First-principles data

Crystal; Space group; Functional; Result
FGaLiO4P; P-1; DFT (r2SCAN); "electric field gradient (EFG) V_zz at lithium nuclei 0.131 ×10²¹ V/m²; EFG asymmetry (Li) 0.54; abs(C_Q) for Li 0.126 MHz; highest pure quadrupole resonance frequency of lithium 0.066 MHz; electric field gradient (EFG) V_zz at phosphorus nuclei -1.36 ×10²¹ V/m²; EFG asymmetry (P) 0.31"
C16H15ClN4O2; P-1; r2SCAN+rVV10; "electric field gradient (EFG) V_zz at chlorine nuclei 34.6 ×10²¹ V/m²; EFG asymmetry (Cl) 0.13; abs(C_Q) for Cl 68.4 MHz; highest pure quadrupole resonance frequency of chlorine 34.3 MHz"